According to DFT-HSE06, the C-Ca pair (C_O–Ca_Ga) in beta-gallia (remark: the host may rearrange around C_O–Ca_Ga(+3); C_O–Ca_Ga(+3) may not be converged; C_O(+5) may not be converged) has a binding energy (positive if they attract) (Fermi level at the host's own trapped hole's level) of 0.37 eV.
According to ωB97X, C4H10Cl2N10Zn (C2/c, no. 15) has a computed smallest direct gap of 10.62 eV.
According to r²SCAN + SOC, Cr2MnC (Cmcm) has an orbital moments (spins along b, Cr) of -0.005 μB.
According to r²SCAN+rVV10, K2Se3Te (P2_1/c, no. 14) has a density of 3.55 g/cm³, an energy above competing phases of 8 meV/atom and a cohesive energy of 2.91 eV/atom.
At the DFT-r2SCAN level, Ag2CaIn4 (Pnma, no. 62) shows a mean Bader charge (Ca) of 1.38 e, a mean Bader charge (Ag) of -0.67 e and a mean Bader charge (In) of -0.01 e.
According to DFT-r2SCAN, La4S7 (I-42m) has an electrons per atom (filled shells, La 5d) of 1.7, an electrons per atom (filled shells, La 4f) of 0.2, a band centre from the Fermi level (filled shells, La 4f) of -2.20 eV, an electrons per atom (filled shells, S 3p) of 4.6 and a band centre from the Fermi level (filled shells, S 3p) of -2.71 eV.
At the DFT-HSE06 level, Al2InN6Y3 (C2/m, no. 12) (remark: without LO-TO splitting) shows a top optical phonon of 698 cm-1.
According to DFT-r2SCAN, CuPdOSe (P4/nmm) has a plasma frequency of 3.39 eV, a rms Fermi velocity of 4.34 ×10⁵ m/s, a resistivity times mean free path of 18.8 ×10⁻¹⁶ Ω m², a lowest plasma frequency of 3.34 eV, a highest plasma frequency of 3.41 eV and a resistivity times mean free path along best axis of 18.2 ×10⁻¹⁶ Ω m².
According to DFT-r2SCAN, zinc-blende CdSe (F-43m) has a density of 5.52 g/cm³ and a cohesive energy of 2.57 eV/atom. When it is measured, the density is 5.674 g/cm³ (sphalerite). When CdSe (P63mc) is measured, the cohesive energy is 108.8 kcal/mol.
According to DFT-r2SCAN, Cs2F5Zn (P4/mmm, no. 123) (-2% biaxial strain parallel to (001)) has a lattice constant a of 6.298 Å, a lattice constant c of 4.197 Å, a density of 4.251 g/cm³, a mean distance to the nearest neighbour of 2.210 Å, a shortest distance from Cs to its first shell of neighbours of 3.079 Å and a longest distance from Cs to its first shell of neighbours of 3.149 Å.
According to rVV10, GePTe3 (R-3, no. 148) has a volume of 31 Å³/atom.
According to r²SCAN+U, CrMoO6Ti (P4_2nm, no. 102) has a volume of 11 Å³/atom.
At the DFT-r2SCAN level, BPd2Pt4Y2 (I4/mmm, no. 139) shows a states at the Fermi level per eV per atom of its element (Y 4d) of 0.22, a states at the Fermi level per eV per atom of its element (Pd 4d) of 0.29, a states at the Fermi level per eV per atom of its element (Pt 5d) of 0.37 and a states at the Fermi level per eV per atom of its element (B 2p) of 0.60.
According to rSCAN, BrCl2Rb (P6_3/mmc, no. 194) has a volume of 45 Å³/atom.
At the DFT-r2SCAN level, Cu at infinite dilution in AlC4Ti3 (Pm-3m, no. 221) (remark: it replaces C) shows a heat of solution at saturation of 1.31 eV and a change of volume of 9.4 Å³ per solute atom.
According to DFT-r2SCAN, Au2Pd3Pt2 (P-1, no. 2) has a sizes of spin moments (with spin-orbit coupling, Pd) of 0.00 μB, a sizes of spin moments (with spin-orbit coupling, Pt) of 0.00 μB and a net spin moment (with spin-orbit coupling) of 0.00 μB per formula unit.